Calculated properties

Compound & measured & Theory & Density ρ [g/cm^3] & Energy relative to competing phases [meV per atom] & Cohesion energy [eV per atom] \\
\hline
pyrite-type germanium oxide & GeO2 (phase not stated): density = 4.228 g/cm³ (298 K), cohesive energy = 5.01 eV per atom (heats of formation) & r2SCAN & 6.72 & 238 & 4.77 \\